DFT results

With DFT-HSE06, we obtain for NaLiS (P4/nmm) a width of the voltage window against Na of 1.72 V.